* (10-12)-oriented hexagonal Ta<sub>2</sub>CN surface (P6<sub>3</sub>/mmc): DFT (r2SCAN) work function 3.70 eV
* cubic V<sub>2</sub>CrFe (Fm-3m): SevenNet-0 (machine-learned potential) lowest optical phonon at the zone centre (negative if imaginary) 80.55 cm⁻¹